Task: estimate the r2SCAN+U result for rhombohedral perovskite lanthanum cobaltite.
Answer: unit cell volume (hexagonal axes, 30 atoms) 334.8 Å³

Q: What does PBEsol give for ordered Hf0.5Ti0.5 (Pm-3m, No. 221)?
A: The volume of the conventional unit cell is 38.16 Å³ and the number of atoms in the cell is 2.

Q: What does r2SCAN give for GeTiO3 (P4mm, No. 99)?
A: The conventional cell volume is 62.99 Å³, the number of atoms in the cell is 5 and the volume per atom is 12.60 Å³.

Q: What does r2SCAN+rVV10 give for CsLuS2 (P6_3/mmc, No. 194)?
A: The cell volume V is 219.0 Å³ and the number of atoms in the cell is 8.

Q: What does r2SCAN give for Cs4Na3Ac7O14 (R-3m, No. 166)?
A: The unit cell volume (hexagonal axes, Z = 3) is 1723 Å³.

Q: What does PBE give for KTiF5 (P6_3/mmc, No. 194)?
A: The unit cell volume (Z = 2) is 466.8 Å³ and the volume per atom is 33.34 Å³.

Task: estimate the r2SCAN result for LaSc2Pd2 (I4/mmm, No. 139).
Answer: unit-cell volume (10 atoms) 232.0 Å³

Q: What does MACE-MPA-0 (machine-learned potential) give for zirconium silicate (I-4m2, No. 119)?
A: The cell volume V is 141.7 Å³ and the number of formula units Z is 2.

Q: What does PBEsol give for BaPbTi2O6 (P4mm, No. 99)?
A: The unit cell volume is 124.9 Å³, the number of atoms in the cell is 10 and the volume per atom is 12.49 Å³.

Task: estimate the r2SCAN+rVV10 result for MgAl2GeAs4 (I-4, No. 82).
Answer: cell volume V (Z = 2) 376.3 Å³

Task: estimate the PBE+D3(BJ) result for ScB5N6 (P-6m2).
Answer: unit-cell volume (Z = 1) 126.2 Å³ and volume per atom 10.51 Å³

Task: estimate the r2SCAN result for Sc6Ir2B (P-62m).
Answer: unit-cell volume (Z = 1) 167.3 Å³

Q: What does r2SCAN give for AgHf2O3(BO3) (C2/c, No. 15)?
A: The unit cell volume is 905.6 Å³ and the number of formula units Z is 8.

Task: estimate the r2SCAN result for Bi4O7 (P-1, No. 2).
Answer: unit cell volume (Z = 2) 343.8 Å³

Task: estimate the rev-vdW-DF2 result for 1T-zirconium ditelluride.
Answer: unit cell volume 89.22 Å³ and number of atoms in the cell 3

Task: estimate the r2SCAN result for CdSn4Se5 (I4/m, No. 87) (remark: doubtful: the cells may differ in a second way, such as a distortion that only some of them made, so their differences needn't come from the stated change).
Answer: volume of the unit cell 532.5 Å³ and number of formula units Z 2

Task: estimate the r2SCAN result for ZrMoGe2Si2 (Amm2).
Answer: unit cell volume (12 atoms) 188.5 Å³

Task: estimate the HSE06 result for Tl2Cu2SnS4 (Ibam, No. 72).
Answer: conventional cell volume (36 atoms) 844.6 Å³

Task: estimate the PET-OMat-S (machine-learned potential) result for Ca2Sn4SeS5 (Cmmm).
Answer: unit-cell volume 603.1 Å³, number of formula units Z 2 and volume per atom 25.13 Å³

Q: What does PBE+D3 give for barium sulfide (P6_3/mmc, No. 194)?
A: The cell volume is 131.7 Å³, the number of formula units Z is 2 and the volume per atom is 32.92 Å³.

Task: estimate the PBE result for TmAu3In2 (P-3m1, No. 164).
Answer: cell volume V (Z = 1) 126.8 Å³

Task: estimate the r2SCAN result for Mg3BeH4F4 (C2).
Answer: unit cell volume (24 atoms) 439.1 Å³

Task: estimate the PBEsol result for LuZnAsO (P4/nmm, No. 129).
Answer: unit cell volume 129.3 Å³, number of atoms in the cell 8 and volume per atom 16.16 Å³

Q: What does SevenNet-l3i5 (machine-learned potential) give for Na2Sc2As2O (I4/mmm, No. 139)?
A: The unit-cell volume (14 atoms) is 281.9 Å³.